{"formula": "La7Bi", "sg": "Fm-3m", "xc": "r²SCAN", "plasma frequency [eV]": 2.95, "Fermi-surface rms average of vF [×10⁵ m/s]": 3.73, "resistivity–mean free path product (ρλ) [×10⁻¹⁶ Ω m²]": 22.6}
{"formula": "orthorhombic Zn7Cu2Pd2", "sg": "Imm2, No. 44", "xc": "r²SCAN", "plasma frequency [eV]": 6.88, "Fermi-surface rms average of vF [×10⁵ m/s]": 9.53, "resistivity–mean free path product (ρλ) [×10⁻¹⁶ Ω m²]": 10.4, "lowest Drude plasma frequency [eV]": 6.35, "maximum plasma frequency [eV]": 7.74, "figure of merit ρλ along the optimal transport axis [×10⁻¹⁶ Ω m²]": 8.60}
{"formula": "orthorhombic Ir3TiMg2", "sg": "Cmmm, No. 65", "xc": "r²SCAN", "plasma frequency [eV]": 5.53, "Fermi-surface rms average of vF [×10⁵ m/s]": 8.16, "resistivity–mean free path product (ρλ) [×10⁻¹⁶ Ω m²]": 13.8, "lowest Drude plasma frequency [eV]": 5.25, "maximum plasma frequency [eV]": 5.73, "figure of merit ρλ along the optimal transport axis [×10⁻¹⁶ Ω m²]": 13.3}
{"formula": "SrCaCuSi3", "sg": "Fmmm", "xc": "r²SCAN", "plasma frequency [eV]": 1.97, "Fermi-surface rms average of vF [×10⁵ m/s]": 4.92, "resistivity–mean free path product (ρλ) [×10⁻¹⁶ Ω m²]": 64.5, "lowest Drude plasma frequency [eV]": 1.46, "maximum plasma frequency [eV]": 2.27, "figure of merit ρλ along the optimal transport axis [×10⁻¹⁶ Ω m²]": 47.8}
{"formula": "Ti4Rh5Ga", "sg": "P4/mmm", "xc": "r²SCAN", "plasma frequency [eV]": 4.42, "Fermi-surface rms average of vF [×10⁵ m/s]": 3.37, "resistivity–mean free path product (ρλ) [×10⁻¹⁶ Ω m²]": 9.02, "lowest Drude plasma frequency [eV]": 1.21, "maximum plasma frequency [eV]": 5.35, "figure of merit ρλ along the optimal transport axis [×10⁻¹⁶ Ω m²]": 6.19}
{"formula": "orthorhombic Ca3Si", "sg": "Pnma, No. 62", "xc": "r²SCAN", "plasma frequency [eV]": 0.69, "Fermi-surface rms average of vF [×10⁵ m/s]": 1.78, "resistivity–mean free path product (ρλ) [×10⁻¹⁶ Ω m²]": 207, "lowest Drude plasma frequency [eV]": 0.46, "maximum plasma frequency [eV]": 0.86, "figure of merit ρλ along the optimal transport axis [×10⁻¹⁶ Ω m²]": 145}
{"formula": "cubic In8Mg15Ba6", "sg": "Fm-3m, No. 225", "xc": "r²SCAN", "plasma frequency [eV]": 2.91, "Fermi-surface rms average of vF [×10⁵ m/s]": 4.52, "resistivity–mean free path product (ρλ) [×10⁻¹⁶ Ω m²]": 27.8}
{"formula": "orthorhombic RhNi2Co", "sg": "Ama2, No. 40", "xc": "r²SCAN", "plasma frequency [eV]": 5.51, "Fermi-surface rms average of vF [×10⁵ m/s]": 3.77, "resistivity–mean free path product (ρλ) [×10⁻¹⁶ Ω m²]": 8.00, "lowest Drude plasma frequency [eV]": 5.36, "maximum plasma frequency [eV]": 5.69, "figure of merit ρλ along the optimal transport axis [×10⁻¹⁶ Ω m²]": 7.23}
{"formula": "hexagonal NiZr2SiP", "sg": "P6_3/mmc, No. 194", "xc": "r²SCAN", "plasma frequency [eV]": 3.71, "Fermi-surface rms average of vF [×10⁵ m/s]": 4.25, "resistivity–mean free path product (ρλ) [×10⁻¹⁶ Ω m²]": 15.4, "lowest Drude plasma frequency [eV]": 3.47, "maximum plasma frequency [eV]": 4.16, "figure of merit ρλ along the optimal transport axis [×10⁻¹⁶ Ω m²]": 13.1}
{"formula": "Ni7Sn", "sg": "Fm-3m", "xc": "r²SCAN", "plasma frequency [eV]": 3.98, "Fermi-surface rms average of vF [×10⁵ m/s]": 3.00, "resistivity–mean free path product (ρλ) [×10⁻¹⁶ Ω m²]": 11.7, "spin polarization P of the electric current [%]": 36}
{"formula": "Sr2Cu2Zn15", "sg": "R-3m", "xc": "r²SCAN", "plasma frequency [eV]": 4.74, "Fermi-surface rms average of vF [×10⁵ m/s]": 6.48, "resistivity–mean free path product (ρλ) [×10⁻¹⁶ Ω m²]": 15.5, "lowest Drude plasma frequency [eV]": 4.31, "maximum plasma frequency [eV]": 5.49, "figure of merit ρλ along the optimal transport axis [×10⁻¹⁶ Ω m²]": 11.9}
{"formula": "Zr2NiAl3", "sg": "R-3m", "xc": "r²SCAN", "plasma frequency [eV]": 1.98, "Fermi-surface rms average of vF [×10⁵ m/s]": 3.21, "resistivity–mean free path product (ρλ) [×10⁻¹⁶ Ω m²]": 42.9, "lowest Drude plasma frequency [eV]": 1.71, "maximum plasma frequency [eV]": 2.10, "figure of merit ρλ along the optimal transport axis [×10⁻¹⁶ Ω m²]": 38.7}
{"formula": "Ta3V8Al", "sg": "P3m1", "xc": "r²SCAN", "plasma frequency [eV]": 2.68, "Fermi-surface rms average of vF [×10⁵ m/s]": 1.88, "resistivity–mean free path product (ρλ) [×10⁻¹⁶ Ω m²]": 14.3, "lowest Drude plasma frequency [eV]": 1.52, "maximum plasma frequency [eV]": 3.11, "figure of merit ρλ along the optimal transport axis [×10⁻¹⁶ Ω m²]": 11.0}
{"formula": "orthorhombic Nb14TaHf", "sg": "Cmmm, No. 65", "xc": "r²SCAN", "plasma frequency [eV]": 6.43, "Fermi-surface rms average of vF [×10⁵ m/s]": 4.57, "resistivity–mean free path product (ρλ) [×10⁻¹⁶ Ω m²]": 5.98, "lowest Drude plasma frequency [eV]": 5.74, "maximum plasma frequency [eV]": 7.35, "figure of merit ρλ along the optimal transport axis [×10⁻¹⁶ Ω m²]": 4.53}
{"formula": "tetragonal Mn4VTa5", "sg": "P4/mmm, No. 123", "xc": "r²SCAN", "plasma frequency [eV]": 4.03, "Fermi-surface rms average of vF [×10⁵ m/s]": 4.77, "resistivity–mean free path product (ρλ) [×10⁻¹⁶ Ω m²]": 15.3, "lowest Drude plasma frequency [eV]": 3.32, "maximum plasma frequency [eV]": 4.34, "figure of merit ρλ along the optimal transport axis [×10⁻¹⁶ Ω m²]": 13.1}
{"formula": "monoclinic InZn3Ca3", "sg": "C2/m, No. 12", "xc": "r²SCAN", "plasma frequency [eV]": 3.47, "Fermi-surface rms average of vF [×10⁵ m/s]": 4.29, "resistivity–mean free path product (ρλ) [×10⁻¹⁶ Ω m²]": 19.6, "lowest Drude plasma frequency [eV]": 2.78, "maximum plasma frequency [eV]": 4.43, "figure of merit ρλ along the optimal transport axis [×10⁻¹⁶ Ω m²]": 13.1}
{"formula": "hexagonal Sn3Hf5S", "sg": "P6_3/mcm, No. 193", "xc": "r²SCAN", "plasma frequency [eV]": 2.62, "Fermi-surface rms average of vF [×10⁵ m/s]": 3.77, "resistivity–mean free path product (ρλ) [×10⁻¹⁶ Ω m²]": 30.0, "lowest Drude plasma frequency [eV]": 2.12, "maximum plasma frequency [eV]": 3.41, "figure of merit ρλ along the optimal transport axis [×10⁻¹⁶ Ω m²]": 18.3}
{"formula": "Pd8Sn2Te", "sg": "I4/mmm", "xc": "r²SCAN", "plasma frequency [eV]": 4.49, "Fermi-surface rms average of vF [×10⁵ m/s]": 5.77, "resistivity–mean free path product (ρλ) [×10⁻¹⁶ Ω m²]": 15.6, "lowest Drude plasma frequency [eV]": 4.21, "maximum plasma frequency [eV]": 5.02, "figure of merit ρλ along the optimal transport axis [×10⁻¹⁶ Ω m²]": 14.2}
{"formula": "cubic InNb6Ta", "sg": "Pm-3, No. 200", "xc": "r²SCAN", "plasma frequency [eV]": 3.04, "Fermi-surface rms average of vF [×10⁵ m/s]": 3.05, "resistivity–mean free path product (ρλ) [×10⁻¹⁶ Ω m²]": 17.3}
{"formula": "Sc4ZrCu", "sg": "P4/mmm", "xc": "r²SCAN", "plasma frequency [eV]": 2.90, "Fermi-surface rms average of vF [×10⁵ m/s]": 2.38, "resistivity–mean free path product (ρλ) [×10⁻¹⁶ Ω m²]": 15.9, "lowest Drude plasma frequency [eV]": 1.99, "maximum plasma frequency [eV]": 3.27, "figure of merit ρλ along the optimal transport axis [×10⁻¹⁶ Ω m²]": 13.3}
{"formula": "V5Mo4Al", "sg": "P4/mmm", "xc": "r²SCAN", "plasma frequency [eV]": 3.83, "Fermi-surface rms average of vF [×10⁵ m/s]": 4.10, "resistivity–mean free path product (ρλ) [×10⁻¹⁶ Ω m²]": 15.1, "lowest Drude plasma frequency [eV]": 1.99, "maximum plasma frequency [eV]": 4.48, "figure of merit ρλ along the optimal transport axis [×10⁻¹⁶ Ω m²]": 11.3}
{"formula": "orthorhombic NiTaB", "sg": "Pnma, No. 62", "xc": "r²SCAN", "plasma frequency [eV]": 1.14, "Fermi-surface rms average of vF [×10⁵ m/s]": 2.80, "resistivity–mean free path product (ρλ) [×10⁻¹⁶ Ω m²]": 112, "lowest Drude plasma frequency [eV]": 1.01, "maximum plasma frequency [eV]": 1.24, "figure of merit ρλ along the optimal transport axis [×10⁻¹⁶ Ω m²]": 91.8}
{"formula": "tetragonal Zn3Ir", "sg": "I4/mmm, No. 139", "xc": "r²SCAN", "plasma frequency [eV]": 5.31, "Fermi-surface rms average of vF [×10⁵ m/s]": 6.83, "resistivity–mean free path product (ρλ) [×10⁻¹⁶ Ω m²]": 12.6, "lowest Drude plasma frequency [eV]": 4.56, "maximum plasma frequency [eV]": 5.65, "figure of merit ρλ along the optimal transport axis [×10⁻¹⁶ Ω m²]": 11.0}
{"formula": "Sc3GeN", "sg": "Pm-3m", "xc": "r²SCAN", "plasma frequency [eV]": 4.06, "Fermi-surface rms average of vF [×10⁵ m/s]": 4.30, "resistivity–mean free path product (ρλ) [×10⁻¹⁶ Ω m²]": 12.9}